Computed values

Q: What does r2SCAN meta-GGA give for Er5Au2Bi (I4/mcm)?
A: The electron population outside the atomic regions per formula unit is 0.12.